We ran r²SCAN+rVV10 on Mo2SeCl2 (Cmcm) and found that its magnetic moment per formula unit is 0.00 μB.

When VSTe (P2/m) is calculated with r²SCAN+rVV10 (remark: another spin order may be lower), the magnetic moment per formula unit is 1.02 μB.

When Mg2Ru2Al (I4/mmm, tetragonal) is calculated with DFT-PBEsol (remark: the magnetic order is undecided), the magnetic moment per formula unit is 0.72 μB.

We ran HSE12 on Cu2Cr3TaS8 (R-3m) (remark: not the ground state) and found that its magnetic moment per formula unit is 9.00 μB.